DFT results

1. MgRu2CoC [P4/mmm]: PBEsol+DMFT linear specific heat coefficient γ 18.375 mJ/(mol K²)
2. HoCo3B2 [P6/mmm], +3% uniaxial strain along [11-20], other dimensions held: PBEsol+DMFT linear specific heat coefficient γ 9.462 mJ/(mol K²)
3. Co2Ni3 [Immm]: PBEsol+DMFT linear specific heat coefficient γ 97.00 mJ/(mol K²)
4. Ti4O5 [I4/m]: PBEsol+DMFT linear specific heat coefficient γ 12.195 mJ/(mol K²)
5. LaNi2BiSb [P4/nmm]: PBEsol+DMFT linear specific heat coefficient γ 6.565 mJ/(mol K²)
6. YNi4Cd [F-43m]: PBEsol+DMFT linear specific heat coefficient γ 13.830 mJ/(mol K²)
7. Co4InSn2Sb [I4/mmm]: PBEsol+DMFT linear specific heat coefficient γ 20.312 mJ/(mol K²)
8. Hf3TiC4 [P4/mmm]: PBEsol+DMFT linear specific heat coefficient γ 2.800 mJ/(mol K²)
9. MnB2 [Pmmn]: PBEsol+DMFT linear specific heat coefficient γ 7.125 mJ/(mol K²) [experimental value: MnB2 (P6/mmm): Sommerfeld coefficient 2.799 mJ/(mol K²)]
10. LiRh2Ga [Fm-3m], on the lattice of LiRh2Al: PBEsol+DMFT linear specific heat coefficient γ 4.732 mJ/(mol K²)
11. Co2S [Cmcm]: PBEsol+DMFT linear specific heat coefficient γ 8.961 mJ/(mol K²)
12. Co2B [I4/mcm], +1.6% biaxial strain in the (001) plane, other dimensions held: PBEsol+DMFT linear specific heat coefficient γ 36.00 mJ/(mol K²) [experimental value: unstrained Co2B (I4/mcm): Sommerfeld coefficient 13.401 mJ/(mol K²)]
13. CoZn [Pmmn], at the lattice parameters of PdZn: PBEsol+DMFT linear specific heat coefficient γ 57.34 mJ/(mol K²)
14. Fe3AlSi2 [P6/mmm]: PBEsol+DMFT linear specific heat coefficient γ 73.56 mJ/(mol K²)
15. Co2N [Pnnm]: PBEsol+DMFT linear specific heat coefficient γ 14.745 mJ/(mol K²)
16. Ta4Nb3 [P6/mmm]: PBEsol+DMFT linear specific heat coefficient γ 18.046 mJ/(mol K²)
17. Sc2RuRhCo4C2 [I4/mmm]: PBEsol+DMFT linear specific heat coefficient γ 31.10 mJ/(mol K²)
18. V2O3 (vanadium trioxide) [C2/m]: PBEsol+DMFT linear specific heat coefficient γ 55.45 mJ/(mol K²)
19. Ir4Rh4Zn4AlIn3 [P-43m]: PBEsol+DMFT (remark: doubtful: the k-mesh, or the interpolation on it, may be too coarse) linear specific heat coefficient γ 14.03 mJ/(mol K²)
20. WNi3 [I4/mmm], at 5 GPa: PBEsol+DMFT linear specific heat coefficient γ 8.184 mJ/(mol K²)
21. CoNiTe4 [P2/m]: PBEsol+DMFT linear specific heat coefficient γ 7.296 mJ/(mol K²)
22. Y3CoTe [P2_1/m]: PBEsol+DMFT linear specific heat coefficient γ 7.350 mJ/(mol K²)
23. HfMo2N [P4/nmm]: PBEsol+DMFT linear specific heat coefficient γ 4.056 mJ/(mol K²)
24. Pd2Ni3In3 [P-62m]: PBEsol+DMFT linear specific heat coefficient γ 12.032 mJ/(mol K²)
25. Ni2BiSbAs2 [P2_1], at the lattice parameters of Pt2BiSbAs2: PBEsol+DMFT linear specific heat coefficient γ 6.726 mJ/(mol K²)
26. Co10CuPd [P-6m2], 1:1 superlattice: PBEsol+DMFT linear specific heat coefficient γ 150.8 mJ/(mol K²)
27. NaNiTiS4 [Cm], at 2.5 GPa: PBEsol+DMFT linear specific heat coefficient γ 9.387 mJ/(mol K²)
28. Ta3NbN4 [Pmm2]: PBEsol+DMFT linear specific heat coefficient γ 0.592 mJ/(mol K²)
29. RuNiMgGa [F-43m]: PBEsol+DMFT linear specific heat coefficient γ 4.648 mJ/(mol K²)
30. Co4Si [I4/m]: PBEsol+DMFT linear specific heat coefficient γ 28.360 mJ/(mol K²)
31. Hf3TiAs4 [P3m1], (11-20) surface, 3.7 Å film: PBEsol+DMFT linear specific heat coefficient γ 12.056 mJ/(mol K²)
32. TiCrN [P4/nmm]: PBEsol+DMFT linear specific heat coefficient γ 5.259 mJ/(mol K²)